Crystal  Symmetry  Method  Result
film of trigonal BaMg2Sb2(10-11) on monoclinic As2Te3(001)  -  r2SCAN+rVV10 with HSE06 band edges  valence band lineup (film measured from the substrate) 0.41 eV; conduction band lineup (film measured from the substrate) 0.91 eV
monoclinic In2 N4 Sc1 Y1  Pm  HSE06  wavenumber of the lowest-lying optical phonon at the Brillouin zone centre (negative if imaginary) 91.26 cm-1